DFT results

When alpha-LiAlO2 (R-3m) is calculated with time-dependent r2SCAN, the main EELS peak energy (TDDFT) is 25.1 eV.
We ran r2SCAN+rVV10 on Sn₂(BF₄)F₃ (C2/m) and found that its theoretical density is 4.26 g/cm³, its energy relative to the most stable decomposition products is 7 meV/atom and its atomization energy per atom is 4.67 eV/atom.